First-principles data

rev-vdW-DF2 gives Bi2AsS2 (C2/m) a barrier to sliding of 4.52 meV/Å² and a barrier to sliding, at the harder gap if there are two of 4.52 meV/Å².
r2SCAN+D4 predicts that YNHCl (R-3m) has a barrier to sliding of 1.09 meV/Å² and a barrier to sliding, at the harder gap if there are two of 1.09 meV/Å².
r2SCAN+rVV10 predicts that TaSeS (R3m) has a barrier to sliding of 1.96 meV/Å² and a barrier to sliding, at the harder gap if there are two of 1.96 meV/Å².
r2SCAN+U+rVV10 gives VF4 (P21/c, #14) a barrier to sliding of 10.27 meV/Å² and a barrier to sliding, at the harder gap if there are two of 10.27 meV/Å².
r2SCAN+U+rVV10 predicts that CrCl2F (Immm, #71) has a barrier to sliding of 4.53 meV/Å².
r2SCAN+rVV10 gives Nb3S2 (I4/mmm, #139) a barrier to sliding of 11.23 meV/Å² and a barrier to sliding, at the harder gap if there are two of 11.23 meV/Å².
r2SCAN+D4 predicts that Sb3S2 (C2/m) has a barrier to sliding of 3.85 meV/Å².
r2SCAN+rVV10 gives Mg2HfN2 (P-3m1, #164) a barrier to sliding of 7.12 meV/Å² and a barrier to sliding, at the harder gap if there are two of 7.12 meV/Å².
r2SCAN gives AgAlP2S6 (C2, #5) a barrier to sliding of 0.65 meV/Å² and a barrier to sliding, at the harder gap if there are two of 0.65 meV/Å².
r2SCAN+rVV10 gives MnTiSe4 (P2/m, #10) a barrier to sliding of 1.95 meV/Å² and a barrier to sliding, at the harder gap if there are two of 1.95 meV/Å².
r2SCAN+D4 gives TaTe5 (Cmcm, #63) a barrier to sliding of 3.71 meV/Å² and a barrier to sliding, at the harder gap if there are two of 3.71 meV/Å².
r2SCAN gives MnRhBi3 (Cmmm) a barrier to sliding of 2.60 meV/Å² and a barrier to sliding, at the harder gap if there are two of 2.60 meV/Å².